SevenNet-0 (machine-learned potential) gives MgScNO (Pbcm, orthorhombic) a cell volume V of 200.5 Å³, a number of formula units Z of 4 and a volume per atom of 12.53 Å³.
r²SCAN+rVV10 gives NaB3H8 (Pmmn, orthorhombic) a volume of the conventional unit cell of 202.6 Å³, a number of formula units Z of 2 and a volume per atom of 8.440 Å³.
r²SCAN gives In2SiGeO7 (Imma, orthorhombic) a unit cell volume of 440.7 Å³ and a number of formula units Z of 4.
r²SCAN predicts that MgHg2Te3 (Cmc21, orthorhombic) has a cell volume of 838.3 Å³ and a number of formula units Z of 4.
DFT-LDA gives SnGeSi6 (Pm, monoclinic) a unit cell volume of 169.9 Å³ and a number of formula units Z of 1.
revPBE+D3 predicts that α-NaFeO2-type KBiSe2 has a unit cell volume (hexagonal axes) of 354.7 Å³ and a number of formula units Z of 3.
HSE predicts that K2CdTiO4 (I-4, tetragonal) (remark: doubtful: it relaxed to a cell whose proportions differ from the given one's by over 8%) has a cell volume V of 285.3 Å³ and a number of formula units Z of 2.
r²SCAN gives AlSiP (P3m1) a unit cell volume (6 atoms) of 123.2 Å³.
r²SCAN predicts that WReB (P4/mbm) has a unit cell volume of 142.3 Å³, a number of formula units Z of 4 and a volume per atom of 11.86 Å³.
WC predicts that zinc-blende AlN has a unit-cell volume (8 atoms) of 84.31 Å³.
r²SCAN gives NiPt2GaSb2 (P63/mmc, hexagonal) a conventional cell volume (Z = 2) of 218.8 Å³ and a volume per atom of 18.23 Å³.
HSE12s predicts that HfTaGe (I4/mmm, tetragonal) has a unit-cell volume of 219.4 Å³ and a number of formula units Z of 4.
GGA-PBEsol predicts that CaEr2S3 (P-3m1) has a unit cell volume of 126.5 Å³ and a number of atoms in the cell of 6.
r²SCAN+rVV10 predicts that Mn2RhTe6 (P-31m, trigonal) has a cell volume of 231.2 Å³ and a number of atoms in the cell of 9.
DFT-LDA gives Zn2SnTe4 (I-42m, tetragonal) a cell volume V (14 atoms) of 424.1 Å³.
SevenNet-0 (machine-learned potential) predicts that NaI (Fm-3m, cubic) has a unit cell volume (Z = 4) of 276.3 Å³ and a volume per atom of 34.54 Å³.